DFT results

Q: What does rMS-RPBEl give for a 2D slab of CoTeS (P3m1) (4-layer-thick film) (remark: doubtful)?
A: The work function is 4.45 eV.

Task: estimate the r2SCAN meta-GGA result for intermetallic Fe4Pt(110) (I4/m) (outermost layer Fe, subsurface Fe and Fe).
Answer: work function 3.93 eV

Task: estimate the r2SCAN meta-GGA result for the (101) surface of Pd5SnSi (P4/mmm) (ending in Pd over Pd and SnSi).
Answer: work function 4.52 eV

Q: What does r2SCAN meta-GGA give for thorium monosulfide(10-10) (P63/mmc)?
A: The work function is 3.13 eV.
Experimentally, ThS (Fm-3m) has a work function of 3.4 eV (Richardson constant 100 A/cm2K2).

Task: estimate the DFT (PBEsol) result for the (001) surface of YAu2 (I4/mmm) (4.5 Å film).
Answer: work function 4.59 eV

Task: estimate the r2SCAN meta-GGA result for the (111) surface of Ni2MnGa (Fm-3m) (ending in Mn over Ni).
Answer: work function 3.75 eV

Task: estimate the r2SCAN+rVV10 result for the (10-10) surface of ZrNi2Sn (P63/mmc) (11.0 Å film).
Answer: work function 3.76 eV

Task: estimate the r2SCAN meta-GGA result for the (10-10) face of TiFe6Ge6 (titanium iron germanide) (P6/mmm) (outermost layer TiFe2Ge2, subsurface 2 Ge).
Answer: work function 4.24 eV

Q: What does r2SCAN meta-GGA give for the (110) face of Y4TaN5 (yttrium tantalum nitride) (I4) (outermost layer N, subsurface Y)?
A: The work function is 2.01 eV.

Q: What does r2SCAN meta-GGA give for intermetallic Zr8Sn(100) (I4/mmm) (outermost layer Zr2Sn, subsurface 3 Zr)?
A: The work function is 3.53 eV.

Task: estimate the r2SCAN+rVV10 result for the (10-11) surface of TlCrTe2 (P-3m1) (ending in half a plane of Tl over Te).
Answer: work function 4.47 eV

Task: estimate the HSE06 hybrid DFT result for intermetallic TaMo7(10-10) (R-3m) (film thickness 6.4 Å).
Answer: work function 3.99 eV

Q: What does r2SCAN meta-GGA give for the (001) face of TiV7O12 (titanium vanadium oxide) (P1) (outermost layer 2 O, subsurface TiV)?
A: The work function is 3.58 eV.

Task: estimate the r2SCAN meta-GGA result for intermetallic Ti2NbMo2(11-20) (R-3m).
Answer: work function 4.40 eV

Task: estimate the r2SCAN+rVV10 result for the (111) face of ZnMn2Te4 (zinc manganese telluride) (Fd-3m) (outermost layer half a plane of Mn, subsurface Zn).
Answer: work function 4.43 eV

Task: estimate the r2SCAN meta-GGA result for the (100) face of Ru3Nb5O16 (ruthenium niobium oxide) (P-421m).
Answer: work function 5.62 eV

Q: What does r2SCAN meta-GGA give for intermetallic Ca2Ir2In(101) (Immm) (outermost layer Ca, subsurface 2 Ir)?
A: The work function is 2.52 eV.

Q: What does DFT (PBEsol) give for intermetallic Pt4Sn(001) (Imma) (film thickness 22.0 Å)?
A: The work function is 4.98 eV.

Q: What does r2SCAN meta-GGA give for intermetallic SrPt2Al(10-11) (R-3m) (outermost layer Pt, subsurface Sr)?
A: The work function is 3.36 eV.

Task: estimate the r2SCAN meta-GGA result for CsCl-type LuAu(211).
Answer: work function 3.39 eV

Q: What does HSE06 hybrid DFT give for intermetallic Sc3RhCu2(10-10) (P-3m1) (film thickness 3.9 Å)?
A: The work function is 3.01 eV.

Task: estimate the r2SCAN meta-GGA result for EuGe2-type calcium disilicide(0001) (outermost layer Si, subsurface Si).
Answer: work function 4.59 eV

Task: estimate the HSE03 result for a 2D slab of Zr2NbSe6 (zirconium niobium selenide) (C2/m) (2-layer-thick film) (remark: doubtful).
Answer: work function 5.22 eV

Q: What does HSEsol give for the (001) face of SrNiSi (strontium nickel silicide) (P213) (film thickness 9.4 Å)?
A: The work function is 3.15 eV.